Calculated properties

| crystal | symmetry | case | theory | result |
|---|---|---|---|---|
| monoclinic ZnBiF₅ | No. 14 | - | r2SCAN | hole mass 10° off the a-axis 2.4 m₀; effective mass of holes in the b direction 4.4 m₀; hole effective mass at 10° from the normal to the ab plane 19 m₀ |
| tetragonal CrTi₂Zr₂N₅ | No. 139 | (110) surface, 8.7 Å thick | PBEsol | net magnetization 0.29 μB per atom |
| tetragonal AlTlTe₂ | No. 140 | - | r2SCAN+rVV10 | conduction-band density-of-states effective mass 0.40 m₀; CB effective density of states at room temperature 6.3e+18 per cm³; energy offset of the second conduction band from the first 1.50 eV; effective mass of holes 0.52 m₀; effective hole mass for density of states calculations 1.1 m₀; valence band effective density of states N_v at room temperature 3e+19 per cm³ |
| tetragonal Ni₂B | No. 140 | ε_[001] = +0.5%, uniaxial | AM05 | N(E) within ~0.2 eV of E_F 0.611 states/eV per atom |
| monoclinic Rh₂Ca₃Sr₄ | No. 12 | - | r2SCAN | bulk elastic modulus 22 GPa |
| orthorhombic MgY₂BaO₅ | No. 71 | valence-band holes | r2SCAN + spin-orbit coupling | thermopower S with 1e+18 carriers/cm³ at 600 K 814 μV/K; thermopower S with 1e+19 carriers/cm³ at 600 K 616 μV/K; thermopower S with 1e+20 carriers/cm³ at 600 K 418 μV/K; thermopower S with 1e+21 carriers/cm³ at 600 K 221 μV/K |
| Ge(001)–Sc interface | - | - | r2SCAN with HSE06 band edges | E_c − E_F at the interface 0.0422 eV; E_F − E_v at the interface 0.610 eV |
| hexagonal Zr₄InN₃ | No. 194 | - | linear response in r2SCAN | λ_ep (r2SCAN) 0.36 |